V7Se12 (C2/m) by r2SCAN+rVV10 (remark: metallic, and in good metals electrons carry most of the heat) → K/G 1.63, longitudinal elastic wave velocity (v_l) 3.89 km s⁻¹, shear-wave speed c_s 2.26 km s⁻¹, mean sound velocity v_m 2.51 km s⁻¹, Θ_D 276 K, minimal lattice thermal conductivity (k_min) 0.64 W/mK
MgHfAgAu (F-43m) by r²SCAN (remark: metallic, and in good metals electrons carry most of the heat) → K/G 3.01, longitudinal elastic wave velocity (v_l) 3.91 km s⁻¹, shear-wave speed c_s 1.88 km s⁻¹, mean sound velocity v_m 2.11 km s⁻¹, Θ_D 238 K, minimal lattice thermal conductivity (k_min) 0.61 W/mK
LaIrO5 (P-1) by r²SCAN → K/G 2.19, longitudinal elastic wave velocity (v_l) 4.07 km s⁻¹, shear-wave speed c_s 2.17 km s⁻¹, mean sound velocity v_m 2.42 km s⁻¹, Θ_D 294 K, minimal lattice thermal conductivity (k_min) 0.78 W/mK
MgTiCu4 (P4/mmm) by r²SCAN (remark: metallic, and in good metals electrons carry most of the heat) → K/G 3.28, longitudinal elastic wave velocity (v_l) 4.91 km s⁻¹, shear-wave speed c_s 2.29 km s⁻¹, mean sound velocity v_m 2.57 km s⁻¹, Θ_D 322 K, minimal lattice thermal conductivity (k_min) 0.93 W/mK
Mn3CoSi4 (R3) by r²SCAN (remark: metallic, and in good metals electrons carry most of the heat) → K/G 1.76, longitudinal elastic wave velocity (v_l) 7.36 km s⁻¹, shear-wave speed c_s 4.18 km s⁻¹, mean sound velocity v_m 4.65 km s⁻¹, Θ_D 613 K, minimal lattice thermal conductivity (k_min) 1.7 W/mK
Y2Ni6SiB (R-3m) by r²SCAN (remark: metallic, and in good metals electrons carry most of the heat) → K/G 3.00, longitudinal elastic wave velocity (v_l) 5.64 km s⁻¹, shear-wave speed c_s 2.71 km s⁻¹, mean sound velocity v_m 3.05 km s⁻¹, Θ_D 378 K, minimal lattice thermal conductivity (k_min) 1.1 W/mK
Ba3YScS6 (R-3c) by r2SCAN+rVV10 → K/G 1.64, longitudinal elastic wave velocity (v_l) 4.89 km s⁻¹, shear-wave speed c_s 2.84 km s⁻¹, mean sound velocity v_m 3.15 km s⁻¹, Θ_D 315 K, minimal lattice thermal conductivity (k_min) 0.66 W/mK
CoPt2Cu (R-3m) by r²SCAN (remark: metallic, and in good metals electrons carry most of the heat) → K/G 2.51, longitudinal elastic wave velocity (v_l) 4.63 km s⁻¹, shear-wave speed c_s 2.36 km s⁻¹, mean sound velocity v_m 2.65 km s⁻¹, Θ_D 331 K, minimal lattice thermal conductivity (k_min) 0.92 W/mK
Sc3Ir3Ge2Si (P-62m) by r²SCAN (remark: metallic, and in good metals electrons carry most of the heat) → K/G 1.73, longitudinal elastic wave velocity (v_l) 5.60 km s⁻¹, shear-wave speed c_s 3.20 km s⁻¹, mean sound velocity v_m 3.55 km s⁻¹, Θ_D 419 K, minimal lattice thermal conductivity (k_min) 1.0 W/mK
PtCu8 (I4/mmm) by r²SCAN (remark: metallic, and in good metals electrons carry most of the heat) → K/G 2.86, longitudinal elastic wave velocity (v_l) 4.86 km s⁻¹, shear-wave speed c_s 2.37 km s⁻¹, mean sound velocity v_m 2.66 km s⁻¹, Θ_D 347 K, minimal lattice thermal conductivity (k_min) 1.0 W/mK
RbBSe3 (P2_1/c) by r2SCAN+rVV10 → K/G 1.79, longitudinal elastic wave velocity (v_l) 2.82 km s⁻¹, shear-wave speed c_s 1.60 km s⁻¹, mean sound velocity v_m 1.77 km s⁻¹, Θ_D 177 K, minimal lattice thermal conductivity (k_min) 0.38 W/mK
V3AuC (Pm-3m) by r²SCAN (remark: metallic, and in good metals electrons carry most of the heat) → K/G 1.50, longitudinal elastic wave velocity (v_l) 6.26 km s⁻¹, shear-wave speed c_s 3.71 km s⁻¹, mean sound velocity v_m 4.11 km s⁻¹, Θ_D 522 K, minimal lattice thermal conductivity (k_min) 1.4 W/mK
Sr2As2O7 (C2/m) by r²SCAN → K/G 2.71, longitudinal elastic wave velocity (v_l) 5.21 km s⁻¹, shear-wave speed c_s 2.59 km s⁻¹, mean sound velocity v_m 2.91 km s⁻¹, Θ_D 342 K, minimal lattice thermal conductivity (k_min) 0.90 W/mK
CaBi2Al2O7 (R32) by r²SCAN → K/G 2.40, longitudinal elastic wave velocity (v_l) 4.27 km s⁻¹, shear-wave speed c_s 2.21 km s⁻¹, mean sound velocity v_m 2.47 km s⁻¹, Θ_D 295 K, minimal lattice thermal conductivity (k_min) 0.77 W/mK
La2B8O15 (P2/c) by r²SCAN → K/G 1.53, longitudinal elastic wave velocity (v_l) 8.76 km s⁻¹, shear-wave speed c_s 5.17 km s⁻¹, mean sound velocity v_m 5.73 km s⁻¹, Θ_D 830 K, minimal lattice thermal conductivity (k_min) 2.5 W/mK
La3PdAg2In3 (P-62m) by r²SCAN (remark: metallic, and in good metals electrons carry most of the heat) → K/G 2.74, longitudinal elastic wave velocity (v_l) 3.58 km s⁻¹, shear-wave speed c_s 1.77 km s⁻¹, mean sound velocity v_m 1.99 km s⁻¹, Θ_D 202 K, minimal lattice thermal conductivity (k_min) 0.46 W/mK
Sc4RuCu2Ga (R-3m) by r²SCAN (remark: metallic, and in good metals electrons carry most of the heat) → K/G 2.09, longitudinal elastic wave velocity (v_l) 5.46 km s⁻¹, shear-wave speed c_s 2.95 km s⁻¹, mean sound velocity v_m 3.29 km s⁻¹, Θ_D 380 K, minimal lattice thermal conductivity (k_min) 0.95 W/mK
Ca2Rh4GeAs3 (P-4m2) by r²SCAN (remark: metallic, and in good metals electrons carry most of the heat) → K/G 2.87, longitudinal elastic wave velocity (v_l) 5.07 km s⁻¹, shear-wave speed c_s 2.47 km s⁻¹, mean sound velocity v_m 2.78 km s⁻¹, Θ_D 317 K, minimal lattice thermal conductivity (k_min) 0.82 W/mK
Y6GaTe3Se2 (C2/m) by r2SCAN+rVV10 (remark: metallic, and in good metals electrons carry most of the heat) → K/G 1.66, longitudinal elastic wave velocity (v_l) 4.60 km s⁻¹, shear-wave speed c_s 2.66 km s⁻¹, mean sound velocity v_m 2.95 km s⁻¹, Θ_D 294 K, minimal lattice thermal conductivity (k_min) 0.62 W/mK
CeZnSn (P6_3/mmc) by r²SCAN (remark: metallic, and in good metals electrons carry most of the heat) → K/G 1.36, longitudinal elastic wave velocity (v_l) 4.18 km s⁻¹, shear-wave speed c_s 2.54 km s⁻¹, mean sound velocity v_m 2.81 km s⁻¹, Θ_D 284 K, minimal lattice thermal conductivity (k_min) 0.59 W/mK
C20H18CdN2O10 (P-1) by r2SCAN+rVV10 → K/G 2.92, longitudinal elastic wave velocity (v_l) 4.05 km s⁻¹, shear-wave speed c_s 1.96 km s⁻¹, mean sound velocity v_m 2.21 km s⁻¹, Θ_D 309 K, minimal lattice thermal conductivity (k_min) 0.98 W/mK
CaIrSiO6 (P-31c) by r²SCAN → K/G 2.00, longitudinal elastic wave velocity (v_l) 6.24 km s⁻¹, shear-wave speed c_s 3.42 km s⁻¹, mean sound velocity v_m 3.81 km s⁻¹, Θ_D 500 K, minimal lattice thermal conductivity (k_min) 1.4 W/mK
Cu2MgCr4S8 (R-3m) by r²SCAN → K/G 1.77, longitudinal elastic wave velocity (v_l) 6.47 km s⁻¹, shear-wave speed c_s 3.67 km s⁻¹, mean sound velocity v_m 4.08 km s⁻¹, Θ_D 474 K, minimal lattice thermal conductivity (k_min) 1.2 W/mK
Na2AlSi3O8(OH) (P-1) by r²SCAN → K/G 1.58, longitudinal elastic wave velocity (v_l) 6.32 km s⁻¹, shear-wave speed c_s 3.70 km s⁻¹, mean sound velocity v_m 4.11 km s⁻¹, Θ_D 528 K, minimal lattice thermal conductivity (k_min) 1.4 W/mK